tetragonal Pt7ZnGe2 (space group I4/mmm, #139)
functional: r²SCAN
volume of the conventional unit cell (Z = 2): 317.4 Å³
volume per atom: 15.87 Å³

Np2NiB2N2 (space group P-4m2)
functional: r²SCAN
volume of the unit cell: 91.49 Å³
number of formula units Z: 1

hexagonal BaPdAs (space group P-6m2, #187)
functional: PBEsol+SOC
unit cell volume: 75.79 Å³
number of atoms in the cell: 3

SrPd5 (space group P6/mmm)
functional: PBEsol
cell volume V (6 atoms): 108.7 Å³
volume per atom: 18.12 Å³

rhombohedral BiSb3Te6 (space group R3m, #160)
functional: PBE+D3(BJ)
unit cell volume (hexagonal axes, Z = 3): 959.8 Å³
volume per atom: 31.99 Å³

triclinic Pt2Cu3Zn6 (space group P1, #1)
functional: r²SCAN
volume of the unit cell: 146.8 Å³
number of atoms in the cell: 11

tetragonal PtCu2 (space group I4/mmm, #139)
functional: PET-OMat-S (machine-learned potential)
unit cell volume: 78.73 Å³
number of atoms in the cell: 6

monoclinic Tl2PbZrSe4 (space group C2/c, #15)
functional: r2SCAN+rVV10
cell volume (Z = 4): 899.2 Å³
volume per atom: 28.10 Å³